First-principles data

crystal & symmetry & theory & result \\
\hline
orthorhombic Ba$_{2}$FeSe$_{3}$ & Pnma & r²SCAN+rVV10 & energy above hull 21 meV/atom; cohesive energy 4.63 eV/atom; density 5.35 g/cm³ \\
P63/mmc Mg(10-11) on Pmmn Ag3Sn(001) & - & r²SCAN+rVV10 & work of separation 1.67 J/m²; shortest distance across 2.73 Å; contact potential -0.517 eV \\